Calculated properties

DFT (r2SCAN) predicts that SnAl7 (P4/mmm) has a volume of the unit cell (8 atoms) of 138.9 Å³ and a volume per atom of 17.37 Å³.
DFT (r2SCAN) predicts that Fe₄ZnB₄ (P4̄m2) has a volume of the unit cell (Z = 2) of 157.7 Å³.
hybrid DFT (HSE06) gives BaCaPdO4 (P2/m) a volume of the unit cell of 115.2 Å³, a number of formula units Z of 1 and a volume per atom of 16.45 Å³.
SCAN+rVV10 gives CaPtGaAl₂ (I4mm) a volume of the unit cell (10 atoms) of 188.4 Å³.
r2SCAN+rVV10 predicts that CaAgSb (F4̄3m) has a volume of the unit cell of 308.4 Å³, a number of formula units Z of 4 and a volume per atom of 25.70 Å³.
HSE06+D3 predicts that HRhS₂ (Pmn2₁) has a volume of the unit cell (8 atoms) of 126.2 Å³.
DFT (r2SCAN) predicts that ordered Fe₃Ge₀.₅Si₀.₅ (P4/mmm) has a volume of the unit cell (8 atoms) of 93.12 Å³.
DFT (r2SCAN) gives K₂MoO₄ (Fd3̄m) a volume of the unit cell of 976.6 Å³, a number of atoms in the cell of 56 and a volume per atom of 17.44 Å³.
DFT (PBEsol) predicts that CO₂ (P6₂22) has a volume of the unit cell of 72.66 Å³, a number of atoms in the cell of 9 and a volume per atom of 8.073 Å³.
EAM (force field) predicts that CoPdNi₂ (P4/mmm) has a volume of the unit cell (4 atoms) of 48.47 Å³.
DFT (LDA) gives PtCu₃ (Pmmm) a volume of the unit cell (Z = 1) of 47.79 Å³.
DFT (r2SCAN) gives Sr₂CuTiO₅ (P4/mmm) a volume of the unit cell of 114.9 Å³ and a number of formula units Z of 1.
r2SCAN+U gives ZnNi₃O₂(SeO₃)₂ (R3̄m) a volume of the unit cell (hexagonal axes, 42 atoms) of 504.8 Å³ and a volume per atom of 12.02 Å³.
DFT (r2SCAN) gives Gd3AsS5Cl2 (Cc) a volume of the unit cell (44 atoms) of 1001 Å³ and a volume per atom of 22.75 Å³.
r2SCAN+rVV10 predicts that BiInS3 (Pnma) has a volume of the unit cell (Z = 4) of 477.8 Å³.
SevenNet-l3i5 (machine-learned potential) gives ScNbO4 (Cmmm) a volume of the unit cell of 147.7 Å³ and a number of formula units Z of 2.